DFT results

| compound | space group | functional | remark | formation enthalpy [eV per atom] |
|---|---|---|---|---|
| In2AlNAs2 | I-4m2 | WC | doubtful: it includes the strain energy of another functional's geometry | -0.09 |